Formula  Symmetry  Case  Functional  Remark  Result
Ca3Ni4Ga4  I-43m  neutral vacancy on the Ga sublattice, gallium chemical potential at its upper limit  r2SCAN  -  E_f 2.20 eV
paramelaconite (Cu4O3)  -  neutral vacancy on the Cu sublattice, 8d site (0, 0, 0.5), Cu-rich conditions  r2SCAN  -  E_f 1.07 eV
Rb2HgBr3Cl  Cm  -  HSE06  doubtful  harmonic mean of the directional hole effective masses 1.802 m0
Ba3In2MoO9  Immm  -  r2SCAN  -  DOS effective mass md* of the conduction band 4.1 m0; CB effective density of states at 300 K 2.1e+20 cm^-3; energy difference between the first and second conduction bands 0.02 eV; effective hole mass 1.3 m0; valence-band density-of-states effective mass 3.2 m0; hole effective density of states (Nv) at 300 K 1.4e+20 cm^-3
Lu3AlO6  Cmc2_1  -  r²SCAN with HSE06 band edges  -  EC − EF at the n-type dopability limit 0.34 eV
arsenopyrite-type rhodium diantimonide  -  T = 300 K  r2SCAN  -  median free path ℓ of the phonons that carry heat 89 nm; median group velocity vg of the heat carriers 2.3 km s⁻¹; median relaxation time of heat-carrying phonons 34 ps
Ba2(TeO2)(TeO3)  Pm  -  r2SCAN  -  elastic constant C46 6.1 GPa
BaZrN2  P4/nmm  Al-for-Zr substitution  r²SCAN with HSE06 band edges  -  (0/-1) charge transition level above the VBM 0.70 eV; (0/-1) charge transition level below the CBM 1.36 eV
C8H18Cl3O5Pr  P-1  -  r²SCAN+rVV10  4f levels left out  distance to the convex hull 167 meV per atom; D_calc 2.12 g/cm^3
YSeF (yttrium selenide fluoride)  P2_1/m  Mg-for-Y substitution, site multiplicity 2, Wyckoff letter e, coordinates 0.54 0.25 0.37  r²SCAN with HSE06 band edges  further charges may be stable  number of unpaired electrons (q = 0) 1; number of unpaired electrons (q = -1) 0.00
Y4Pd3Pt  Pmm2  -  r2SCAN  -  Drude plasma energy ħΩ_p 4.41 eV; rms electron group velocity at EF 5.16 ×10⁵ m/s; figure of merit ρ0λ 13.9 ×10⁻¹⁶ Ω m²; minimum plasma energy ħω_p 3.06 eV; maximum plasma energy ħω_p 5.28 eV; product of resistivity and electron mean free path along the most favourable axis 9.85 ×10⁻¹⁶ Ω m²
Sr2SiSe4  P2_1/m  -  r²SCAN+rVV10 shifted to the HSE06 gap  -  RI at 589 nm (along b) 2.41; index of refraction for 589 nm light polarized perpendicular to the bc-plane 2.41; refractive index along the c axis at 589 nm 2.45
Na2UMo2O10  P212121  -  r2SCAN  -  formation energy from the elements -2.48 eV atom⁻¹
K2Cu2UTe4  C2/m  -  HSE06  -  calculated smallest valence-to-conduction band separation at the same k-point 1.20 eV
AcAlIrO6  P312  -  r2SCAN  -  energy separation to the next valence band of the same spin 0.00 eV
K2Cu2PdSe4  C2/m  -  r2SCAN  -  formation energy from the elements -0.65 eV atom⁻¹
AgInSiSe4  I-4  -  PBEsol  -  calculated direct band gap 1.146 eV
C10H16F6N10O2Si  P-1  -  r²SCAN+rVV10  -  valence-band hole effective mass at an angle of 2° to the reciprocal axis a* 2.9 m0; m*h,b 9.8 m0
CaPt2P4  I4/mmm  -  HSE06  -  calculated band gap 0.00 eV
Pd6PtZn  Fm-3m  -  r2SCAN  -  calculated band gap 0.00 eV
Sc2Se3 (scandium sesquiselenide)  P-3m1  sheet, 1-layer  r²SCAN+D3(BJ)  -  cleavage energy Ecl 0.29 J m-2
InSb2Se  -  sheet, 180°-twisted bilayer, Sb-on-Se stacking  rVV10  -  DOS near EF (about ±0.2 eV) 0.419 states/eV per atom
YAl3N4  Cm  N self-interstitial, growth conditions giving the lowest defect formation energy  r²SCAN with HSE06 band edges  -  defect formation energy ΔHD,q (q = +3, EF = EV) -0.25 eV; defect formation energy ΔHD,q (q = +2, EF = EV) 0.20 eV; defect formation energy ΔHD,q (q = 0, EF = EV) 3.01 eV; defect formation energy ΔHD,q (q = -1, EF = EV) 5.04 eV; defect formation energy ΔHD,q (q = -2, EF = EV) 9.53 eV; defect formation energy ΔHD,q (q = -3, EF = EV) 12.07 eV
BaNpSe3  Pnma  -  r²SCAN+rVV10  -  principal component of the electric field gradient at the barium site -1.73 ×10²¹ V/m²; ηQ(Ba) 0.47; magnitude of e²qQ/h at the Ba site 9.90 MHz; position of the highest-frequency peak in the barium NQR spectrum 5.13 MHz